DFT results

MgZrN2 [P3m1] / DFT (r2SCAN) / total magnetization: 0.00 μB per formula unit
Cs3LuHf2Ge3TeO16 [No. 8] / r²SCANh / total magnetization: 0.00 μB per formula unit
KSr2YTe4 [No. 65] / r²SCAN+rVV10 / total magnetization: 0.00 μB per formula unit
Li2MgHfS4 [No. 12] / r²SCAN+rVV10 / total magnetization: 0.00 μB per formula unit
KNaNi2H6 [P63/mmc] / DFT (r2SCAN) / total magnetization: 0.00 μB per formula unit
copper metastannate (CuSnO3) [No. 51] / rev-vdW-DF2 (remark: another spin order may be lower) / total magnetization: 1.00 μB per formula unit
AgOsO3 [R-3c] / DFT (r2SCAN) / total magnetization: 0.00 μB per formula unit
HfGe15Te8Se8 [No. 1] / DFT (r2SCAN) / total magnetization: 0.00 μB per formula unit